Simulation summary

r2SCAN+rVV10 predicts that Ba3SrCu2 (C2/m) has an energy above hull of 24 meV/atom, a cohesive energy of 2.82 eV/atom, a states at Fermi level of 0.82 per eV per atom, an unenhanced Sommerfeld coefficient of 11.58 mJ/(mol K²) and a density of 4.06 g/cm³. r2SCAN predicts that hexagonal LuAuAl (No. 189) has an energy above hull of 0.0 meV/atom, a cohesive energy of 4.63 eV/atom, a states at Fermi level of 0.48 per eV per atom, an unenhanced Sommerfeld coefficient of 3.42 mJ/(mol K²), a density of 11.15 g/cm³ and a formation energy with spin-orbit coupling of -0.891 eV/atom. r2SCAN+U gives FeSO3 (R-3) a vibrational entropy (50 K) of 6.0 J/(mol K), a vibrational entropy (100 K) of 24.5 J/(mol K), a vibrational entropy (200 K) of 64.0 J/(mol K), a vibrational entropy (298 K) of 96.0 J/(mol K), a vibrational entropy (600 K) of 167.0 J/(mol K) and a vibrational entropy (1000 K) of 226.5 J/(mol K). r2SCAN predicts that MnNi6Pt5 (Cmmm) has an energy above hull of 45 meV/atom, a cohesive energy of 5.15 eV/atom, a states at Fermi level of 1.02 per eV per atom, an unenhanced Sommerfeld coefficient of 28.8 mJ/(mol K²), a density of 14.72 g/cm³ and a formation energy with spin-orbit coupling of -0.180 eV/atom. PBEsol+DMFT predicts that Cu3AlNi2 (P3m1) has an electronic heat capacity coefficient γ of 14.214 mJ/(mol K²). r2SCAN predicts that tetragonal La2CrNi3As4 (No. 115) has a cohesive energy of 4.56 eV/atom, a states at Fermi level of 0.41 per eV per atom, an unenhanced Sommerfeld coefficient of 9.7 mJ/(mol K²) and a density of 7.54 g/cm³. r2SCAN predicts that tetragonal SnSbO4 (No. 109) has an energy above hull of 154 meV/atom, a cohesive energy of 4.39 eV/atom, a states at Fermi level of 0.10 per eV per atom, an unenhanced Sommerfeld coefficient of 1.44 mJ/(mol K²), a density of 6.56 g/cm³ and a formation energy with spin-orbit coupling of -1.518 eV/atom. r2SCAN predicts that Pd6ZnIn5 (Immm) has an energy above hull of 16 meV/atom, a cohesive energy of 3.73 eV/atom, a states at Fermi level of 0.31 per eV per atom, an unenhanced Sommerfeld coefficient of 8.9 mJ/(mol K²) and a density of 10.47 g/cm³. r2SCAN gives Ti3Fe8Sn (R3m) an energy above hull of 0.0 meV/atom, a cohesive energy of 4.73 eV/atom, a states at Fermi level of 0.54 per eV per atom, an unenhanced Sommerfeld coefficient of 15.2 mJ/(mol K²), a density of 7.21 g/cm³ and a formation energy with spin-orbit coupling of -0.174 eV/atom. r2SCAN gives tetragonal Sc2NiPd (No. 123) an energy above hull of 1 meV/atom, a cohesive energy of 4.89 eV/atom, a states at Fermi level of 0.61 per eV per atom, an unenhanced Sommerfeld coefficient of 5.80 mJ/(mol K²) and a density of 6.33 g/cm³. r2SCAN predicts that Sr2RhPdGa4 (Amm2) has an energy above hull of 50 meV/atom, a cohesive energy of 3.72 eV/atom, a states at Fermi level of 0.45 per eV per atom, an unenhanced Sommerfeld coefficient of 8.40 mJ/(mol K²) and a density of 6.40 g/cm³. r2SCAN+rVV10, harmonic gives rhombohedral (SF3)(BF4) (No. 160) a ratio of the lowest phonon gap's upper edge to its lower (1 if there is no gap) by r2SCAN of 1.19, a zero-point energy by r2SCAN of 79.2 meV per atom and a vibrational entropy at 298 K by r2SCAN of 213.3 J/(mol K). r2SCAN gives FeSn with 4/12 substitution of Fe atoms by Cu (remark: it fails the test of stability) a volume change on forming from the elements of -5.29 %, a heat of formation of 0.0440 eV/atom and an energy above competing phases of 0.0613 eV/atom. r2SCAN gives Ir5Zn2AlB2 (P4/mbm) an energy above hull of 57 meV/atom, a cohesive energy of 5.86 eV/atom, a states at Fermi level of 0.24 per eV per atom, an unenhanced Sommerfeld coefficient of 5.6 mJ/(mol K²), a density of 15.04 g/cm³ and a formation energy with spin-orbit coupling of -0.387 eV/atom. r2SCAN+rVV10 predicts that orthorhombic CuC5O2N2H3Br (No. 26) has an energy above hull of 249 meV/atom, a cohesive energy of 5.01 eV/atom, a states at Fermi level of 0.12 per eV per atom, an unenhanced Sommerfeld coefficient of 3.8 mJ/(mol K²) and a density of 2.64 g/cm³. r2SCAN gives rhombohedral BaMgZnGa (No. 160) an energy above hull of 94 meV/atom, a cohesive energy of 2.26 eV/atom, a states at Fermi level of 0.66 per eV per atom, an unenhanced Sommerfeld coefficient of 6.20 mJ/(mol K²) and a density of 4.42 g/cm³. Experimentally, unstrained Pt0.5Ni0.5 (alloy, disordered fcc, Fm-3m) has a Sommerfeld coefficient of 12.81 mJ/(mol K²) (polycrystal, disordered, low-temperature specific heat). PBEsol+DMFT gives rhombohedral PtNi (No. 166) (+1% biaxial strain in the (11-20) plane) an electronic heat capacity coefficient γ of 25.08 mJ/(mol K²). r2SCAN, harmonic, at constant volume gives hexagonal ScNbN2 (No. 194) a harmonic heat capacity at 298 K by r2SCAN of 71.2 J/(mol K). r2SCAN predicts that tetragonal CaCuBN (No. 129) has an energy above hull of 79 meV/atom, a cohesive energy of 5.02 eV/atom, a states at Fermi level of 0.23 per eV per atom, an unenhanced Sommerfeld coefficient of 2.20 mJ/(mol K²) and a density of 4.37 g/cm³. r2SCAN gives tetragonal Nb3CrRu2 (No. 123) an energy above hull of 58 meV/atom, a cohesive energy of 6.08 eV/atom, a states at Fermi level of 0.55 per eV per atom, an unenhanced Sommerfeld coefficient of 7.86 mJ/(mol K²) and a density of 9.58 g/cm³. r2SCAN predicts that tetragonal Ba3LaMg4 (No. 123) has an energy above hull of 35 meV/atom, a cohesive energy of 2.17 eV/atom, a states at Fermi level of 0.76 per eV per atom, an unenhanced Sommerfeld coefficient of 14.32 mJ/(mol K²) and a density of 3.44 g/cm³. r2SCAN predicts that hexagonal Ti4ZnInO2 (No. 187) has an energy above hull of 133 meV/atom, a cohesive energy of 4.96 eV/atom, a states at Fermi level of 0.64 per eV per atom, an unenhanced Sommerfeld coefficient of 12.16 mJ/(mol K²) and a density of 6.18 g/cm³. In experiments on SnCl2 (Pnma), the heat capacity is 78 J/(mol K) (298.15 K). r2SCAN+rVV10 gives cotunnite-type SnCl2 an isochoric heat capacity (50 K) of 34.2 J/(mol K), an isochoric heat capacity (100 K) of 57.0 J/(mol K), an isochoric heat capacity (200 K) of 69.3 J/(mol K), an isochoric heat capacity (298 K) of 72.3 J/(mol K), an isochoric heat capacity (600 K) of 74.1 J/(mol K) and an isochoric heat capacity (1000 K) of 74.7 J/(mol K). r2SCAN gives orthorhombic TiTa2C3 (No. 71) a volume at 300 K of 10.90 Å³/atom, a density at 300 K of 11.32 g/cm³, a static bulk modulus of 313 GPa, a bulk modulus at 0 K of 307 GPa, a bulk modulus at 300 K of 304 GPa and a heat capacity at constant pressure at 300 K of 111.0 J/(mol K).